Simulation summary

Crystal  Space group  Case  Method  Remark  Result
HgMg3S4  #31  Mg-site vacancy (V(Mg)), Wyckoff position 4b at (0.25, 0.67, 0.0), most favourable chemical potential limit for the defect  r2SCAN with HSE06 band edges  further charges may be stable  E_f(q = -2, EF = E_VBM) 5.54 eV
ZnCdS2  #26  substitutional F on the S site (F(S)), Wyckoff position 2b at (0.5, 0.35, 0.85), most favourable chemical potential limit for the defect  r2SCAN with HSE06 band edges  -  E_f(q = +1, EF = E_VBM) -0.73 eV; E_f(q = -1, EF = E_VBM) 3.32 eV
CaZn(CO3)2  R-3  interstitial O, in the growth that favours it most  r2SCAN with HSE06 band edges  -  E_f(q = +1, EF = E_VBM) 2.30 eV; E_f(q = 0, EF = E_VBM) 3.17 eV; E_f(q = -1, EF = E_VBM) 5.88 eV; E_f(q = -2, EF = E_VBM) 8.65 eV
InBiTeS2  #11  substitutional Sn on the In site (Sn(In)), defect formation energy minimized over growth conditions  r2SCAN+rVV10 with HSE06 band edges  -  E_f(q = +1, EF = E_VBM) -0.79 eV
Al2CuAgTe4  #82  substitutional Si on the Al site (Si(Al)), Wyckoff position 2b at (0, 0, 0.5), most favourable chemical potential limit for the defect  r2SCAN+rVV10 with HSE06 band edges  further charges may be stable  E_f(q = +1, EF = E_VBM) -0.14 eV; E_f(q = 0, EF = E_VBM) 1.23 eV; E_f(q = -1, EF = E_VBM) 2.55 eV; E_f(q = -2, EF = E_VBM) 4.97 eV; E_f(q = -3, EF = E_VBM) 7.54 eV
ZnMg2O3  #164  substitutional N on the O site (N(O)), 2d (1/3, 2/3, z) with z = 0.83, growth limit where the defect's ΔHf is lowest  r2SCAN with HSE06 band edges  -  E_f(q = +3, EF = E_VBM) 2.02 eV; E_f(q = 0, EF = E_VBM) 2.98 eV; E_f(q = -1, EF = E_VBM) 4.96 eV
Ba3AlB3O9  #148  B on the Al site (B(Al)), 3a site at x = 0, y = 0, z = 0, growth conditions giving the lowest defect formation energy  r2SCAN with HSE06 band edges  further charges may be stable  E_f(q = 0, EF = E_VBM) 2.69 eV; E_f(q = -1, EF = E_VBM) 7.94 eV; E_f(q = -2, EF = E_VBM) 13.41 eV; E_f(q = -3, EF = E_VBM) 19.36 eV; E_f(q = -4, EF = E_VBM) 25.86 eV
Bi2SrO4  #12  O interstitial (O(i)), defect formation energy minimized over growth conditions  r2SCAN+rVV10 with HSE06 band edges  -  E_f(q = +1, EF = E_VBM) 0.62 eV; E_f(q = 0, EF = E_VBM) 1.25 eV; E_f(q = -1, EF = E_VBM) 3.15 eV; E_f(q = -2, EF = E_VBM) 5.29 eV
2H-silicon carbide  #186  Si interstitial (Si(i)), defect formation energy minimized over growth conditions  r2SCAN with HSE06 band edges  -  E_f(q = +4, EF = E_VBM) 4.07 eV; E_f(q = +3, EF = E_VBM) 4.21 eV; E_f(q = +2, EF = E_VBM) 5.21 eV; E_f(q = +1, EF = E_VBM) 8.00 eV; E_f(q = 0, EF = E_VBM) 10.16 eV; E_f(q = -1, EF = E_VBM) 13.46 eV
HfBa3F10  #63  H interstitial (H(i)), defect formation energy minimized over growth conditions  r2SCAN with HSE06 band edges  -  E_f(q = +1, EF = E_VBM) -3.71 eV; E_f(q = 0, EF = E_VBM) 3.06 eV; E_f(q = -1, EF = E_VBM) 7.99 eV
zinc-blende GeSi  -  substitutional Cu on the Si site (Cu(Si)), defect formation energy minimized over growth conditions  r2SCAN with HSE06 band edges  further charges may be stable  E_f(q = 0, EF = E_VBM) 2.01 eV; E_f(q = -1, EF = E_VBM) 2.39 eV; E_f(q = -2, EF = E_VBM) 3.26 eV; E_f(q = -3, EF = E_VBM) 4.54 eV
Nd10S19  P42/n  Nd vacancy, site 8g at 0.06 0.15 0.9, in the growth that favours it most  r2SCAN with HSE06 band edges  -  E_f(q = -3, EF = E_VBM) 3.87 eV
ZnSr2O3  #62  Zn-site vacancy (V(Zn)), defect formation energy minimized over growth conditions  r2SCAN with HSE06 band edges  further charges may be stable  E_f(q = +4, EF = E_VBM) 2.12 eV; E_f(q = +3, EF = E_VBM) 2.07 eV; E_f(q = +2, EF = E_VBM) 1.67 eV; E_f(q = +1, EF = E_VBM) 2.14 eV; E_f(q = 0, EF = E_VBM) 2.84 eV; E_f(q = -1, EF = E_VBM) 3.44 eV
Mg2Ge3O8  C2/m  interstitial H, in the growth that favours it most  r2SCAN with HSE06 band edges  further charges may be stable  E_f(q = +1, EF = E_VBM) -2.51 eV; E_f(q = -1, EF = E_VBM) 7.63 eV
3R-tungsten disulfide  #160  substitutional N on the S site (N(S)), 3a site at x = 0, y = 0, z = 0.25, growth conditions giving the lowest defect formation energy  r2SCAN+rVV10 with HSE06 band edges  -  E_f(q = 0, EF = E_VBM) 1.48 eV; E_f(q = -1, EF = E_VBM) 1.57 eV
CuAu-ordered AlGaAs2  #115  Al-site vacancy (V(Al)), defect formation energy minimized over growth conditions  r2SCAN with HSE06 band edges  further charges may be stable  E_f(q = +1, EF = E_VBM) 2.65 eV; E_f(q = -1, EF = E_VBM) 3.79 eV; E_f(q = -2, EF = E_VBM) 4.43 eV; E_f(q = -3, EF = E_VBM) 5.58 eV